| Crystal | Space group | Case | Functional | Remark | Result |
|---|---|---|---|---|---|
| LiMnBO3 | P-6 | T = 300 K | r2SCAN+U | - | cubic forces at classical thermal displacements percent of harmonic 15; four phonon percent of heat carrying phonons scattering 13; tunnelling percent of conductivity 4 |
| LiZrPtAl | F-43m | - | HSE06 | - | computed least direct gap 2.21 eV; computed band gap with spin-orbit coupling 1.73 eV |
| Mo2RuSe4 | P-1 | S-for-Se substitution (S_Se) (site 4 of 4), 1 in every 16 substituted | PET-MAD-S 1.6 (machine-learned potential) | - | substitution energy -0.4 eV |
| CsWCl6 | C2/c | - | r2SCAN+U+rVV10 | - | field gradient Vzz (Cs) -2.51 ×10²¹ V/m²; field gradient's asymmetry (Cs) 0.31; quadrupole coupling size (Cs) 0.208 MHz; highest NQR line (Cs) 0.044 MHz; field gradient Vzz (W) 28.8 ×10²¹ V/m²; field gradient's asymmetry (W) 0.58 |
| ReMnC | P63mc | double counting: fixed, bands: r2scan, kelvin: 600 | r2SCAN+DMFT at 600 K with a fixed double counting, paramagnetic | - | paramagnet's gap by DMFT 0.0 eV; mass enhancement by DMFT 1.21 |
| Cs3GaSe3 | P21/c | - | r2SCAN+rVV10 | - | bulk modulus 17 GPa |
| α-ThSi2-type LaSi2 | I41/amd | - | r2SCAN | - | net moment 0.0 μB per atom |
| C8H12N6O6 | P21/c | - | r2SCAN+rVV10 | - | distance to the next valence band 0.00 eV |
| NaNbF5 | C2/c | - | r2SCAN | - | quadrupole coupling size (Nb) 87.0 MHz; highest NQR line (Nb) 14.3 MHz |
| LiSbF6 | R-3 | Li self-interstitial (Li_i), in the growth limit that most favours this defect | r2SCAN with HSE06 band edges | further charges may be stable | formation energy with Fermi level at valence band top (charge +1) -4.74 eV; formation energy with Fermi level at valence band top (charge 0) 1.73 eV |
| Li(110) (Im-3m) on top of AlN(11-20) (P63mc), fit 2 | - | - | r2SCAN+rVV10 | this method failed a lab check: work of separation | work of separation 1.51 J/m² |
| ZrGe in contact with GaAs(110) | - | - | r2SCAN with HSE06 band edges | this method failed its lab check | electron barrier 0.65 eV; hole barrier 0.58 eV |
| Mn2Rh3Ge | P-3m1 | at 6 GPa | PBEsol | - | density of states within about 0.2 eV of the Fermi level 0.320 states/eV per atom; spin polarisation near the Fermi level 49.30 %; shear modulus (Hill average) 104.6 GPa; Young's modulus (Hill average) 274.9 GPa; elastic constant C11 406.5 GPa; elastic constant C12 182.3 GPa |
| Zr3C2H | P-3m1 | - | LDA | - | energy of formation -0.8 eV per atom |
| Rb2HgS2 | Pbcm | - | r2SCAN | - | mean electronic permittivity 3.50; mean static permittivity 7.3; mean polar phonon 17 meV; mean phonon 15 meV |
| Y2Cu7Ga3 | P2/m | - | r2SCAN | - | reflectance (450 nm) 43 %; reflectance (550 nm) 46 %; reflectance (633 nm) 64 %; reflectance (650 nm) 67 % |
| MgBeH4 | Pnma | - | HSEsol | - | computed band gap 5.2 eV |
| Co3Cu | Pmmn | - | r2SCAN | - | density 9.123 g/cm³; mean distance to the nearest neighbour 2.479 Å; lattice constant a 4.073 Å; lattice constant b 4.979 Å; lattice constant c 4.313 Å; mean distance from Cu to its 12 nearest neighbours 2.493 Å |
| Hg3S2Se | Imm2 | at the lattice parameters of Cd3S2Se | PET-MAD-S 1.6 (machine-learned potential) | without LO-TO splitting | top optical phonon 279 cm⁻¹ |
| Sr3Au4Zn7 | C2/m | - | r2SCAN | - | energy of formation -0.5 eV per atom |
| Zn2GeSiP4 | I-4 | P vacancy defect (Vac_P) | HSE06 | - | transition level above valence band (+1/0) 0.72 eV; transition level below conduction band (+1/0) 1.17 eV; transition level above valence band (0/-1) 1.18 eV; transition level below conduction band (0/-1) 0.71 eV |
| CrCmO4 | I4122 | - | r2SCAN+U | - | energy above hull 0.0 meV/atom; density 7.15 g/cm³; net moment 8 μB per formula unit; formation energy with spin-orbit coupling -2.662 eV/atom |
| SbAs2Se6 | C2/c | - | PBEsol | - | elastic Debye temperature 212.2 K |
| NbCoIrZn | F-43m | - | r2SCAN | - | interband ε2 (3 eV) 32; interband ε2 (5 eV) 10 |
| ordered CdBr0.5Cl1.5 | Pm | - | r2SCAN+rVV10 | - | energy of formation -1.3 eV per atom |
| pyrophanite (MnTiO3) | - | - | r2SCAN+U | - | net moment 0.0 μB per atom |
| CsRbSe | F-43m | - | MS1 | doubtful | hole mass (harmonic mean over directions) 2.567 m_e |
| Ti3Ni4Ga2 | P-3m1 | (01-13) surface plane, nonmagnetic calculation | r2SCAN | - | work function 4.5 eV |
| Hf2TiNi2Pd2P4 | Pm | - | r2SCAN | - | states at the Fermi level per eV per atom of its element (Hf 5d) 0.16; states at the Fermi level per eV per atom of its element (Ti 3d) 0.39; states at the Fermi level per eV per atom of its element (Ni 3d) 0.17; states at the Fermi level per eV per atom of its element (Pd 4d) 0.063; states at the Fermi level per eV per atom of its element (P 3p) 0.068 |
| NiAgAl | Cmcm | - | r2SCAN | doubtful: it relaxed to a cell whose proportions differ from the given one's by over 8% | lowest optical phonon at the zone centre (negative if imaginary) 70.36 cm⁻¹ |
| Mg3Cu2Zn2P4 | P-3m1 | electrons | r2SCAN + spin-orbit coupling | The undoped crystal's own electrons and holes change the coefficient by 10 μV/K or more up to 10²⁰ per cm³ at 300 K, up to 10²⁰ at 600 K and up to 10²⁰ at 900 K, and the second set's often at heavier doping and lower temperature too. Those values hang on the overlap, and on giving electrons and holes the same relaxation time. r2SCAN can close a real gap. HSE06 gives these bands a gap of 0.13 eV | Seebeck coefficient at 300 K (doping 1e+18 per cm³) -8 μV/K; Seebeck coefficient at 300 K (doping 1e+19 per cm³) -10 μV/K; Seebeck coefficient at 300 K (doping 1e+20 per cm³) -27 μV/K; Seebeck coefficient at 300 K (doping 1e+21 per cm³) -26 μV/K |
| K2In2B2P4O16(OH)2 | P-1 | - | r2SCAN | - | elastic constant (C45) -3.9 GPa; elastic constant (C46) -7.3 GPa; elastic constant (C56) -6.4 GPa |